First-principles data

| compound | space group | method | result |
|---|---|---|---|
| Cu$_{3}$NbSe$_{3}$Te | R3m | HSE06 | unit cell volume (hexagonal axes) 585.5 Å³; number of atoms in the cell 24 |
| AlN (aluminium nitride) | P6$_{3}$/mmc | r²SCAN | unit cell volume (4 atoms) 33.65 Å³ |
| C$_{2}$FSc$_{4}$ | R$\bar{3}$m | r²SCAN | unit cell volume (hexagonal axes, Z = 3) 316.2 Å³ |
| GeIn$_{3}$Pt$_{4}$ | I4/mmm | PBEsol | unit cell volume (Z = 2) 273.3 Å³; volume per atom 17.08 Å³ |
| Hg$_{2}$MgTe$_{4}$Zn | Pmm2 | PET-OMat-S (machine-learned potential) | unit cell volume 274.6 Å³; number of atoms in the cell 8 |
| Hf3Mo3C2N4 | P3m1 | PET-MAD-S 1.6 (machine-learned potential) | unit cell volume (12 atoms) 134.9 Å³; volume per atom 11.24 Å³ |
| CaB$_{6}$ (calcium boride) | Pm$\bar{3}$m | PBEsol | unit cell volume 70.28 Å³; number of formula units Z 1; volume per atom 10.04 Å³ |
| AlB$_{3}$N$_{2}$P$_{2}$ | Imm2 | PET-OMat-S (machine-learned potential) | unit cell volume 235.6 Å³; number of formula units Z 2; volume per atom 14.72 Å³ |
| orthorhombic iron diselenide | - | revTPSS | unit cell volume 96.84 Å³; number of formula units Z 2; volume per atom 16.14 Å³ |
| InPtRh$_{2}$ | P4/mmm | N12 | unit cell volume 61.43 Å³; number of atoms in the cell 4 |
| Ca2As2O7 | Imma | r²SCAN | unit cell volume 478.3 Å³; number of atoms in the cell 44 |
| Sr3CaS4 | P4/mmm | PET-OMat-S+D3(BJ) (machine-learned potential) | unit cell volume 206.5 Å³; number of atoms in the cell 8; volume per atom 25.82 Å³ |
| P$_{3}$W$_{2}$ | P6$_{3}$/mmc | optPBE-vdW | unit cell volume 167.4 Å³; number of formula units Z 2 |
| HfSe$_{6}$Zr$_{2}$ | P$\bar{3}$1c | rev-vdW-DF2 | unit cell volume 450.8 Å³; number of formula units Z 2 |
| As$_{3}$Ga$_{2}$In$_{3}$P$_{2}$ | R3m | rev-vdW-DF2 | unit cell volume (hexagonal axes) 781.0 Å³; number of formula units Z 3 |
| BiGePt$_{2}$ | Pbcm | r²SCAN | unit cell volume (16 atoms) 319.5 Å³; volume per atom 19.97 Å³ |
| TiMoCN | Pmm2 | TM | unit cell volume (4 atoms) 40.65 Å³; volume per atom 10.16 Å³ |
| AlCu$_{2}$Nd | Pnma | r²SCAN | unit cell volume 293.4 Å³; number of formula units Z 4 |
| In$_{6}$IrSeTe | P$\bar{6}$2c | r²SCAN | unit cell volume 453.9 Å³; number of formula units Z 2 |
| Li$_{2}$O$_{9}$Yb$_{8}$ | P$\bar{3}$1m | r²SCAN | unit cell volume 245.5 Å³; number of atoms in the cell 19; volume per atom 12.92 Å³ |
| ScInAl2N4 | R-3m | r²SCAN | unit cell volume (hexagonal axes) 243.4 Å³; number of formula units Z 3 |
| intermetallic V4CrMo | Cmmm | r²SCAN | unit cell volume (Z = 2) 159.4 Å³ |
| PdSe$_{2}$ (palladium diselenide) | Pa$\bar{3}$ | PBEsol | unit cell volume 233.2 Å³; number of atoms in the cell 12; volume per atom 19.43 Å³ |
| As$_{2}$B$_{5}$N$_{2}$P | Cm | r²SCAN | unit cell volume (20 atoms) 199.7 Å³ |
| Ti3Ta18Nb3Hg5Cd | Cmm2 | r²SCAN | unit cell volume 1109 Å³; number of formula units Z 2 |
| AsGa$_{2}$InP$_{2}$ | Imm2 | PBE | unit cell volume 282.0 Å³; number of formula units Z 2 |
| ordered AlP$_{0.25}$Sb$_{0.75}$ | R3m | SevenNet-l3i5 (machine-learned potential) | unit cell volume (hexagonal axes, 24 atoms) 664.6 Å³; volume per atom 27.69 Å³ |
| δ-Al3Ni2 | P-3m1 | optB88-vdW | unit cell volume (Z = 1) 69.02 Å³ |
| Ag$_{3}$AlTe$_{3}$ | P2$_{1}$/c | r2SCAN+rVV10 | unit cell volume 802.5 Å³; number of atoms in the cell 28 |
| AgAl3S5 | Cm | r2SCANh | unit cell volume (18 atoms) 390.8 Å³ |
| Sc3Ga2Al2N7 | R3m | PBEsol | unit cell volume (hexagonal axes, 42 atoms) 413.4 Å³ |
| AgLiSe | F$\bar{4}$3m | PBEsol | unit cell volume (12 atoms) 231.1 Å³ |